Simulation summary

Q: What does PBEsol give for Al2PAs (P3m1)?
A: The unit-cell volume is 259.3 Å³, the number of formula units Z is 3 and the volume per atom is 21.61 Å³.

Task: estimate the PBEsol result for NbVSiN (R3m).
Answer: unit-cell volume (hexagonal axes, Z = 3) 148.2 Å³

Q: What does r2SCAN give for Zn₅Au₂Co (I4/mmm)?
A: The unit-cell volume (Z = 2) is 226.5 Å³ and the volume per atom is 14.15 Å³.

Q: What does r2SCAN+rVV10 give for V2C (R-3m)?
A: The unit-cell volume (hexagonal axes) is 98.50 Å³ and the number of formula units Z is 3.

Q: What does HSE12 give for MnCuAs (P4/nmm) (remark: not the ground state; doubtful: it relaxed to a cell whose proportions differ from the given one's by over 8%)?
A: The unit-cell volume is 98.11 Å³ and the number of formula units Z is 2.

Q: What does PBE give for silver chromium dioxide (AgCrO₂) (C2/m)?
A: The unit-cell volume (8 atoms) is 97.08 Å³.

Q: What does LDA give for C₂₂H₁₈N₂O₂S₄ (P2₁/c)?
A: The unit-cell volume (Z = 2) is 966.6 Å³.

Q: What does PET-MAD-S 1.6 (machine-learned potential) give for OsSe2 (Pa-3)?
A: The unit-cell volume (Z = 4) is 215.3 Å³.

Q: What does PBE give for IrHoSi (Pnma)?
A: The unit-cell volume (12 atoms) is 214.3 Å³.

Task: estimate the OFR2 result for Al₃Pd (P2₁/m).
Answer: unit-cell volume (8 atoms) 122.0 Å³

Task: estimate the SevenNet-l3i5 (machine-learned potential) result for CuYbSb (P6₃mc) (remark: doubtful: it relaxed to a cell whose proportions differ from the given one's by over 8%).
Answer: unit-cell volume 136.5 Å³, number of formula units Z 2 and volume per atom 22.74 Å³

Task: estimate the r2SCAN+D3(BJ) result for arsenous iodide (AsI₃) (R-3).
Answer: unit-cell volume (hexagonal axes, Z = 6) 925.7 Å³